First-principles data

We ran r2SCAN+rVV10 on Sb16Se3 (R-3m) and found that its enthalpy of formation is -0.06 eV per atom.
We ran MS-B86bl on InGa3Sb4 (Amm2) (remark: doubtful: it includes the strain energy of another functional's geometry) and found that its enthalpy of formation is -0.11 eV per atom.
When Ti8GaGe2 (C2/m) is calculated with DFT (r2SCAN), the enthalpy of formation is -0.42 eV per atom.
We ran DFT (r2SCAN) on As2 K1 O6 Rb1 (C2/c) and found that its enthalpy of formation is -1.66 eV per atom.
We ran r2SCAN+rVV10 on CsRb2Bi2Br9 (P-3m1) and found that its enthalpy of formation is -1.37 eV per atom.
When Al2 Mg1 O6 Sn1 (R3) is calculated with DFT (r2SCAN), the enthalpy of formation is -2.77 eV per atom.
When Br6 Sc4 Se1 (Pbam) is calculated with r2SCAN+rVV10, the enthalpy of formation is -1.79 eV per atom.
We ran revTPSS on BaIn2O4 (P21/c) and found that its enthalpy of formation is -1.95 eV per atom.
We ran r2SCAN+rVV10 on Na4Y3NpTe8 (R-3m) and found that its enthalpy of formation is -1.52 eV per atom.
When Bi1 Cs1 Cu1 F6 (P1) is calculated with DFT (r2SCAN), the enthalpy of formation is -2.41 eV per atom.
We ran r2SCAN+U on F12 In1 Ni3 Rb2 (R-3m) and found that its enthalpy of formation is -2.53 eV per atom.
When Rh₂S₃ (rhodium sesquisulfide) (Pbcn) is calculated with r2SCAN0, the enthalpy of formation is -0.84 eV per atom. Experiment gives Rh2S3 (Pbcn) a formation enthalpy of -262.8 kJ/mol (298 K).